Calculated properties

Formula & Functional & Si(2p) core-electron binding energy shift at the left atom [eV] & Right-atom Si 2p BE shift [eV] \\
\hline
H–Si(O)(O)–CH2–Si–H dimers & r2SCAN ΔSCF with a full core hole & 2.61 & 0.70 \\